First-principles data

HSE06 + SOC run on As1 Au1 S1 in Pca21 finished: 600 K intrinsic carrier concentration = 2.2e+16 cm^-3, 900 K intrinsic carrier concentration = 6.9e+17 cm^-3
r²SCAN + SOC run on Al1 P1 Si1 in P3m1 finished: 600 K intrinsic carrier concentration = 3.8e+14 cm^-3, 900 K intrinsic carrier concentration = 4.7e+16 cm^-3